formula	symmetry	system	theory	remark	result
TlHCO2	Pnna	holes	HSE06+SOC	-	absolute Seebeck coefficient S(T = 900 K) at doping level N = 1e+18 cm⁻³ 707 μV K⁻¹; absolute Seebeck coefficient S(T = 900 K) at doping level N = 1e+19 cm⁻³ 508 μV K⁻¹; absolute Seebeck coefficient S(T = 900 K) at doping level N = 1e+20 cm⁻³ 311 μV K⁻¹; absolute Seebeck coefficient S(T = 900 K) at doping level N = 1e+21 cm⁻³ 126 μV K⁻¹
InSbO$_4$	P2$_1$/c	mobile holes (h⁺)	r²SCAN+SOC	-	absolute Seebeck coefficient S(T = 900 K) at doping level N = 1e+18 cm⁻³ 741 μV K⁻¹; absolute Seebeck coefficient S(T = 900 K) at doping level N = 1e+19 cm⁻³ 543 μV K⁻¹; absolute Seebeck coefficient S(T = 900 K) at doping level N = 1e+20 cm⁻³ 347 μV K⁻¹; absolute Seebeck coefficient S(T = 900 K) at doping level N = 1e+21 cm⁻³ 171 μV K⁻¹
In$_3$AsTe$_3$	Cm	mobile holes (h⁺)	r²SCAN+SOC	The undoped crystal's own electrons and holes change the coefficient by 10 μV/K or more up to 10¹⁸ per cm³ at 300 K, up to 10¹⁹ at 600 K and up to 10²⁰ at 900 K, and the second set's often at heavier doping and lower temperature too. Those values, of which some even have their sign reversed, hang on the gap, and on giving electrons and holes the same relaxation time. r2SCAN usually makes a gap too narrow. HSE06 gives these bands a gap of 0.37 eV	absolute Seebeck coefficient S(T = 900 K) at doping level N = 1e+18 cm⁻³ -66 μV K⁻¹; absolute Seebeck coefficient S(T = 900 K) at doping level N = 1e+19 cm⁻³ -9 μV K⁻¹; absolute Seebeck coefficient S(T = 900 K) at doping level N = 1e+20 cm⁻³ 198 μV K⁻¹; absolute Seebeck coefficient S(T = 900 K) at doping level N = 1e+21 cm⁻³ 67 μV K⁻¹
BiO$_2$	C2/c	CB electrons	HSE06+SOC	-	absolute Seebeck coefficient S(T = 900 K) at doping level N = 1e+18 cm⁻³ -663 μV K⁻¹; absolute Seebeck coefficient S(T = 900 K) at doping level N = 1e+19 cm⁻³ -465 μV K⁻¹; absolute Seebeck coefficient S(T = 900 K) at doping level N = 1e+20 cm⁻³ -270 μV K⁻¹; absolute Seebeck coefficient S(T = 900 K) at doping level N = 1e+21 cm⁻³ -97 μV K⁻¹
RuIn$_3$	P4$_2$/mnm	mobile holes (h⁺)	HSE06+SOC	-	absolute Seebeck coefficient S(T = 900 K) at doping level N = 1e+18 cm⁻³ 268 μV K⁻¹; absolute Seebeck coefficient S(T = 900 K) at doping level N = 1e+19 cm⁻³ 344 μV K⁻¹; absolute Seebeck coefficient S(T = 900 K) at doping level N = 1e+20 cm⁻³ 273 μV K⁻¹; absolute Seebeck coefficient S(T = 900 K) at doping level N = 1e+21 cm⁻³ 125 μV K⁻¹
AgSnVO$_5$	C2/c	mobile holes (h⁺)	r²SCAN+SOC	The undoped crystal's own electrons and holes change the coefficient by 10 μV/K or more up to 10¹⁸ per cm³ at 900 K, and the second set's often at heavier doping and lower temperature too. Those values hang on the gap, and on giving electrons and holes the same relaxation time. r2SCAN usually makes a gap too narrow. HSE06 gives these bands a gap of 2.76 eV; The holes are so heavy that they may hop rather than move in bands, which the calculation assumes	absolute Seebeck coefficient S(T = 900 K) at doping level N = 1e+18 cm⁻³ 797 μV K⁻¹; absolute Seebeck coefficient S(T = 900 K) at doping level N = 1e+19 cm⁻³ 626 μV K⁻¹; absolute Seebeck coefficient S(T = 900 K) at doping level N = 1e+20 cm⁻³ 427 μV K⁻¹; absolute Seebeck coefficient S(T = 900 K) at doping level N = 1e+21 cm⁻³ 226 μV K⁻¹
SrBiGaO$_5$	C2/c	CB electrons	r²SCAN+SOC	-	absolute Seebeck coefficient S(T = 900 K) at doping level N = 1e+18 cm⁻³ -518 μV K⁻¹; absolute Seebeck coefficient S(T = 900 K) at doping level N = 1e+19 cm⁻³ -322 μV K⁻¹; absolute Seebeck coefficient S(T = 900 K) at doping level N = 1e+20 cm⁻³ -146 μV K⁻¹
Li$_3$IrH$_6$	Pnma	mobile holes (h⁺)	HSE06+SOC	-	absolute Seebeck coefficient S(T = 900 K) at doping level N = 1e+18 cm⁻³ 819 μV K⁻¹; absolute Seebeck coefficient S(T = 900 K) at doping level N = 1e+19 cm⁻³ 620 μV K⁻¹; absolute Seebeck coefficient S(T = 900 K) at doping level N = 1e+20 cm⁻³ 423 μV K⁻¹; absolute Seebeck coefficient S(T = 900 K) at doping level N = 1e+21 cm⁻³ 230 μV K⁻¹
LiUO2(AsO4)·4H2O	P4/n	electrons	HSE06+SOC	The electrons are so heavy that they may hop rather than move in bands, which the calculation assumes	absolute Seebeck coefficient S(T = 900 K) at doping level N = 1e+18 cm⁻³ -857 μV K⁻¹; absolute Seebeck coefficient S(T = 900 K) at doping level N = 1e+19 cm⁻³ -658 μV K⁻¹; absolute Seebeck coefficient S(T = 900 K) at doping level N = 1e+20 cm⁻³ -460 μV K⁻¹; absolute Seebeck coefficient S(T = 900 K) at doping level N = 1e+21 cm⁻³ -260 μV K⁻¹
HfTiO$_4$	P1	mobile holes (h⁺)	r²SCAN+SOC	-	absolute Seebeck coefficient S(T = 900 K) at doping level N = 1e+18 cm⁻³ 859 μV K⁻¹; absolute Seebeck coefficient S(T = 900 K) at doping level N = 1e+19 cm⁻³ 660 μV K⁻¹; absolute Seebeck coefficient S(T = 900 K) at doping level N = 1e+20 cm⁻³ 462 μV K⁻¹; absolute Seebeck coefficient S(T = 900 K) at doping level N = 1e+21 cm⁻³ 268 μV K⁻¹
K$_4$I$_2$O$_9$	P6$_3$/mmc	CB electrons	r²SCAN+SOC	-	absolute Seebeck coefficient S(T = 900 K) at doping level N = 1e+18 cm⁻³ -590 μV K⁻¹; absolute Seebeck coefficient S(T = 900 K) at doping level N = 1e+19 cm⁻³ -392 μV K⁻¹; absolute Seebeck coefficient S(T = 900 K) at doping level N = 1e+20 cm⁻³ -202 μV K⁻¹; absolute Seebeck coefficient S(T = 900 K) at doping level N = 1e+21 cm⁻³ -55 μV K⁻¹
MgZn3S4	P-43m	electrons	r²SCAN+SOC	-	absolute Seebeck coefficient S(T = 900 K) at doping level N = 1e+18 cm⁻³ -444 μV K⁻¹; absolute Seebeck coefficient S(T = 900 K) at doping level N = 1e+19 cm⁻³ -251 μV K⁻¹; absolute Seebeck coefficient S(T = 900 K) at doping level N = 1e+20 cm⁻³ -95 μV K⁻¹
SrBPO5	P3121	electrons	HSE06+SOC	-	absolute Seebeck coefficient S(T = 900 K) at doping level N = 1e+18 cm⁻³ -544 μV K⁻¹; absolute Seebeck coefficient S(T = 900 K) at doping level N = 1e+19 cm⁻³ -347 μV K⁻¹; absolute Seebeck coefficient S(T = 900 K) at doping level N = 1e+20 cm⁻³ -164 μV K⁻¹
half-Heusler NbRuSb	F$\bar{4}$3m	CB electrons	HSE06+SOC	-	absolute Seebeck coefficient S(T = 900 K) at doping level N = 1e+18 cm⁻³ -527 μV K⁻¹; absolute Seebeck coefficient S(T = 900 K) at doping level N = 1e+19 cm⁻³ -402 μV K⁻¹; absolute Seebeck coefficient S(T = 900 K) at doping level N = 1e+20 cm⁻³ -218 μV K⁻¹; absolute Seebeck coefficient S(T = 900 K) at doping level N = 1e+21 cm⁻³ -108 μV K⁻¹
Ba$_4$RhSbO$_8$	Cmmm	CB electrons	r²SCAN+SOC	The undoped crystal's own electrons and holes change the coefficient by 10 μV/K or more up to 10¹⁹ per cm³ at 600 K and up to 10¹⁹ at 900 K, and the second set's often at heavier doping and lower temperature too. Those values hang on the gap, and on giving electrons and holes the same relaxation time. r2SCAN usually makes a gap too narrow. HSE06 gives these bands a gap of 1.84 eV	absolute Seebeck coefficient S(T = 900 K) at doping level N = 1e+18 cm⁻³ -297 μV K⁻¹; absolute Seebeck coefficient S(T = 900 K) at doping level N = 1e+19 cm⁻³ -305 μV K⁻¹; absolute Seebeck coefficient S(T = 900 K) at doping level N = 1e+20 cm⁻³ -255 μV K⁻¹; absolute Seebeck coefficient S(T = 900 K) at doping level N = 1e+21 cm⁻³ -77 μV K⁻¹
orthorhombic ZnGeN$_2$	-	mobile holes (h⁺)	HSE06+SOC	-	absolute Seebeck coefficient S(T = 900 K) at doping level N = 1e+18 cm⁻³ 762 μV K⁻¹; absolute Seebeck coefficient S(T = 900 K) at doping level N = 1e+19 cm⁻³ 564 μV K⁻¹; absolute Seebeck coefficient S(T = 900 K) at doping level N = 1e+20 cm⁻³ 368 μV K⁻¹; absolute Seebeck coefficient S(T = 900 K) at doping level N = 1e+21 cm⁻³ 184 μV K⁻¹
La$_5$GaTe$_8$	I$\bar{4}$	CB electrons	HSE06+SOC	-	absolute Seebeck coefficient S(T = 900 K) at doping level N = 1e+18 cm⁻³ -636 μV K⁻¹; absolute Seebeck coefficient S(T = 900 K) at doping level N = 1e+19 cm⁻³ -442 μV K⁻¹; absolute Seebeck coefficient S(T = 900 K) at doping level N = 1e+20 cm⁻³ -264 μV K⁻¹; absolute Seebeck coefficient S(T = 900 K) at doping level N = 1e+21 cm⁻³ -141 μV K⁻¹
CdGaSbS	R3m	electrons	r²SCAN+SOC	The undoped crystal's own electrons and holes change the coefficient by 10 μV/K or more up to 10¹⁸ per cm³ at 600 K and up to 10¹⁸ at 900 K, and the second set's often at heavier doping and lower temperature too. Those values hang on the gap, and on giving electrons and holes the same relaxation time. r2SCAN usually makes a gap too narrow. HSE06 gives these bands a gap of 0.68 eV	absolute Seebeck coefficient S(T = 900 K) at doping level N = 1e+18 cm⁻³ -139 μV K⁻¹; absolute Seebeck coefficient S(T = 900 K) at doping level N = 1e+19 cm⁻³ -201 μV K⁻¹; absolute Seebeck coefficient S(T = 900 K) at doping level N = 1e+20 cm⁻³ -86 μV K⁻¹
YMgScS4	Imma	electrons	r²SCAN+SOC	-	absolute Seebeck coefficient S(T = 900 K) at doping level N = 1e+18 cm⁻³ -620 μV K⁻¹; absolute Seebeck coefficient S(T = 900 K) at doping level N = 1e+19 cm⁻³ -423 μV K⁻¹; absolute Seebeck coefficient S(T = 900 K) at doping level N = 1e+20 cm⁻³ -244 μV K⁻¹; absolute Seebeck coefficient S(T = 900 K) at doping level N = 1e+21 cm⁻³ -122 μV K⁻¹
Nd2Pt2O7	Fd-3m	holes	r²SCAN+SOC	The undoped crystal's own electrons and holes change the coefficient by 10 μV/K or more up to 10¹⁸ per cm³ at 900 K, and the second set's often at heavier doping and lower temperature too. Those values hang on the gap, and on giving electrons and holes the same relaxation time. r2SCAN usually makes a gap too narrow. In the DFT code and without spin-orbit coupling, HSE06 gives these bands a gap of 2.67 eV; The holes are so heavy that they may hop rather than move in bands, which the calculation assumes	absolute Seebeck coefficient S(T = 900 K) at doping level N = 1e+18 cm⁻³ 322 μV K⁻¹; absolute Seebeck coefficient S(T = 900 K) at doping level N = 1e+19 cm⁻³ 652 μV K⁻¹; absolute Seebeck coefficient S(T = 900 K) at doping level N = 1e+20 cm⁻³ 462 μV K⁻¹; absolute Seebeck coefficient S(T = 900 K) at doping level N = 1e+21 cm⁻³ 262 μV K⁻¹
orthorhombic CdP$_2$	-	CB electrons	HSE06+SOC	-	absolute Seebeck coefficient S(T = 900 K) at doping level N = 1e+18 cm⁻³ -682 μV K⁻¹; absolute Seebeck coefficient S(T = 900 K) at doping level N = 1e+19 cm⁻³ -484 μV K⁻¹; absolute Seebeck coefficient S(T = 900 K) at doping level N = 1e+20 cm⁻³ -289 μV K⁻¹; absolute Seebeck coefficient S(T = 900 K) at doping level N = 1e+21 cm⁻³ -114 μV K⁻¹
mullite-type Bi$_2$Al$_4$O$_9$	-	mobile holes (h⁺)	r²SCAN+SOC	-	absolute Seebeck coefficient S(T = 900 K) at doping level N = 1e+18 cm⁻³ 786 μV K⁻¹; absolute Seebeck coefficient S(T = 900 K) at doping level N = 1e+19 cm⁻³ 588 μV K⁻¹; absolute Seebeck coefficient S(T = 900 K) at doping level N = 1e+20 cm⁻³ 390 μV K⁻¹; absolute Seebeck coefficient S(T = 900 K) at doping level N = 1e+21 cm⁻³ 198 μV K⁻¹
Ca3C3Se	P-6m2	holes	HSE06+SOC	-	absolute Seebeck coefficient S(T = 900 K) at doping level N = 1e+18 cm⁻³ 661 μV K⁻¹; absolute Seebeck coefficient S(T = 900 K) at doping level N = 1e+19 cm⁻³ 463 μV K⁻¹; absolute Seebeck coefficient S(T = 900 K) at doping level N = 1e+20 cm⁻³ 271 μV K⁻¹; absolute Seebeck coefficient S(T = 900 K) at doping level N = 1e+21 cm⁻³ 109 μV K⁻¹
CaMg3O4	Cmmm	electrons	HSE06+SOC	-	absolute Seebeck coefficient S(T = 900 K) at doping level N = 1e+18 cm⁻³ -504 μV K⁻¹; absolute Seebeck coefficient S(T = 900 K) at doping level N = 1e+19 cm⁻³ -308 μV K⁻¹; absolute Seebeck coefficient S(T = 900 K) at doping level N = 1e+20 cm⁻³ -132 μV K⁻¹